{"formula": "orthorhombic BaBiO4B", "sg": "Pnma, orthorhombic", "xc": "r2SCAN", "isochoric heat capacity (50 K) [J/(mol K)]": 36.4, "isochoric heat capacity (100 K) [J/(mol K)]": 72.1, "isochoric heat capacity (200 K) [J/(mol K)]": 107.8, "isochoric heat capacity (298 K) [J/(mol K)]": 127.4, "isochoric heat capacity (600 K) [J/(mol K)]": 155.4, "isochoric heat capacity (1000 K) [J/(mol K)]": 166.6}
{"formula": "orthorhombic CaSrSi", "sg": "Pnma, orthorhombic", "xc": "r2SCAN", "isochoric heat capacity (50 K) [J/(mol K)]": 24.6, "isochoric heat capacity (100 K) [J/(mol K)]": 50.4, "isochoric heat capacity (200 K) [J/(mol K)]": 66.9, "isochoric heat capacity (298 K) [J/(mol K)]": 71.1, "isochoric heat capacity (600 K) [J/(mol K)]": 73.8, "isochoric heat capacity (1000 K) [J/(mol K)]": 74.4}
{"formula": "orthorhombic Pt2PdCaO6", "sg": "Cmmm, orthorhombic", "xc": "r2SCAN", "isochoric heat capacity (50 K) [J/(mol K)]": 23, "isochoric heat capacity (100 K) [J/(mol K)]": 67, "isochoric heat capacity (200 K) [J/(mol K)]": 139, "isochoric heat capacity (298 K) [J/(mol K)]": 183, "isochoric heat capacity (600 K) [J/(mol K)]": 229, "isochoric heat capacity (1000 K) [J/(mol K)]": 242}
{"formula": "tetragonal SnCd2SiP4", "sg": "I-4, tetragonal", "xc": "r2SCAN", "isochoric heat capacity (50 K) [J/(mol K)]": 52.0, "isochoric heat capacity (100 K) [J/(mol K)]": 98.4, "isochoric heat capacity (200 K) [J/(mol K)]": 153.6, "isochoric heat capacity (298 K) [J/(mol K)]": 175.2, "isochoric heat capacity (600 K) [J/(mol K)]": 192.8, "isochoric heat capacity (1000 K) [J/(mol K)]": 196.8}
{"formula": "orthorhombic ZnSrBaP2", "sg": "Cmc21, orthorhombic", "xc": "r2SCAN+rVV10", "isochoric heat capacity (50 K) [J/(mol K)]": 42.0, "isochoric heat capacity (100 K) [J/(mol K)]": 82.0, "isochoric heat capacity (200 K) [J/(mol K)]": 110.0, "isochoric heat capacity (298 K) [J/(mol K)]": 117.5, "isochoric heat capacity (600 K) [J/(mol K)]": 123.0, "isochoric heat capacity (1000 K) [J/(mol K)]": 124.0}
{"formula": "monoclinic CdAg2SiTeS3", "sg": "Cm, monoclinic", "xc": "r2SCAN", "isochoric heat capacity (50 K) [J/(mol K)]": 76.8, "isochoric heat capacity (100 K) [J/(mol K)]": 124.0, "isochoric heat capacity (200 K) [J/(mol K)]": 166.4, "isochoric heat capacity (298 K) [J/(mol K)]": 182.4, "isochoric heat capacity (600 K) [J/(mol K)]": 194.4, "isochoric heat capacity (1000 K) [J/(mol K)]": 197.6}
{"formula": "tetragonal V2Mg2BaO8", "sg": "I41/acd, tetragonal", "xc": "r2SCAN", "isochoric heat capacity (50 K) [J/(mol K)]": 31, "isochoric heat capacity (100 K) [J/(mol K)]": 95, "isochoric heat capacity (200 K) [J/(mol K)]": 190, "isochoric heat capacity (298 K) [J/(mol K)]": 238, "isochoric heat capacity (600 K) [J/(mol K)]": 295, "isochoric heat capacity (1000 K) [J/(mol K)]": 313}
{"formula": "Zr4N3", "sg": "C2/m", "xc": "r2SCAN", "isochoric heat capacity (50 K) [J/(mol K)]": 17.5, "isochoric heat capacity (100 K) [J/(mol K)]": 60.2, "isochoric heat capacity (200 K) [J/(mol K)]": 114.8, "isochoric heat capacity (298 K) [J/(mol K)]": 140.7, "isochoric heat capacity (600 K) [J/(mol K)]": 164.5, "isochoric heat capacity (1000 K) [J/(mol K)]": 170.8}
{"formula": "orthorhombic SnCa2Te3", "sg": "Immm, orthorhombic", "xc": "r2SCAN+rVV10", "isochoric heat capacity (50 K) [J/(mol K)]": 76.2, "isochoric heat capacity (100 K) [J/(mol K)]": 120.6, "isochoric heat capacity (200 K) [J/(mol K)]": 141.0, "isochoric heat capacity (298 K) [J/(mol K)]": 145.8, "isochoric heat capacity (600 K) [J/(mol K)]": 148.8, "isochoric heat capacity (1000 K) [J/(mol K)]": 149.4}
{"formula": "tetragonal Fe4ZrP2", "sg": "P42/mnm, tetragonal", "xc": "r2SCAN", "isochoric heat capacity (50 K) [J/(mol K)]": 30.1, "isochoric heat capacity (100 K) [J/(mol K)]": 84.7, "isochoric heat capacity (200 K) [J/(mol K)]": 137.9, "isochoric heat capacity (298 K) [J/(mol K)]": 155.4, "isochoric heat capacity (600 K) [J/(mol K)]": 169.4, "isochoric heat capacity (1000 K) [J/(mol K)]": 172.9}
{"formula": "tetragonal YbHCl", "sg": "P4/nmm, tetragonal", "xc": "r2SCAN", "isochoric heat capacity (50 K) [J/(mol K)]": 20.4, "isochoric heat capacity (100 K) [J/(mol K)]": 36.9, "isochoric heat capacity (200 K) [J/(mol K)]": 47.1, "isochoric heat capacity (298 K) [J/(mol K)]": 53.1, "isochoric heat capacity (600 K) [J/(mol K)]": 65.4, "isochoric heat capacity (1000 K) [J/(mol K)]": 70.8}
{"formula": "monoclinic C2H6NiO6 (nickel(II) formate dihydrate)", "sg": "P21/c, monoclinic", "xc": "r2SCAN+U+rVV10", "isochoric heat capacity (50 K) [J/(mol K)]": 32, "isochoric heat capacity (100 K) [J/(mol K)]": 84, "isochoric heat capacity (200 K) [J/(mol K)]": 147, "isochoric heat capacity (298 K) [J/(mol K)]": 184, "isochoric heat capacity (600 K) [J/(mol K)]": 255, "isochoric heat capacity (1000 K) [J/(mol K)]": 302}
{"formula": "trigonal YH2Br", "sg": "P-3m1, trigonal", "xc": "r2SCAN+rVV10", "isochoric heat capacity (50 K) [J/(mol K)]": 16.8, "isochoric heat capacity (100 K) [J/(mol K)]": 35.6, "isochoric heat capacity (200 K) [J/(mol K)]": 49.2, "isochoric heat capacity (298 K) [J/(mol K)]": 59.2, "isochoric heat capacity (600 K) [J/(mol K)]": 80.8, "isochoric heat capacity (1000 K) [J/(mol K)]": 91.6}
{"formula": "tetragonal InAgGeS4", "sg": "I-4, tetragonal", "xc": "r2SCAN+rVV10", "isochoric heat capacity (50 K) [J/(mol K)]": 55.3, "isochoric heat capacity (100 K) [J/(mol K)]": 96.6, "isochoric heat capacity (200 K) [J/(mol K)]": 141.4, "isochoric heat capacity (298 K) [J/(mol K)]": 157.5, "isochoric heat capacity (600 K) [J/(mol K)]": 170.1, "isochoric heat capacity (1000 K) [J/(mol K)]": 172.9}
{"formula": "La3CoO6", "sg": "Cmc21", "xc": "r2SCAN+U", "isochoric heat capacity (50 K) [J/(mol K)]": 41, "isochoric heat capacity (100 K) [J/(mol K)]": 103, "isochoric heat capacity (200 K) [J/(mol K)]": 177, "isochoric heat capacity (298 K) [J/(mol K)]": 209, "isochoric heat capacity (600 K) [J/(mol K)]": 238, "isochoric heat capacity (1000 K) [J/(mol K)]": 245}
{"formula": "monoclinic Hf5ScN6", "sg": "C2/m, monoclinic", "xc": "r2SCAN", "isochoric heat capacity (50 K) [J/(mol K)]": 44, "isochoric heat capacity (100 K) [J/(mol K)]": 107, "isochoric heat capacity (200 K) [J/(mol K)]": 190, "isochoric heat capacity (298 K) [J/(mol K)]": 236, "isochoric heat capacity (600 K) [J/(mol K)]": 281, "isochoric heat capacity (1000 K) [J/(mol K)]": 293}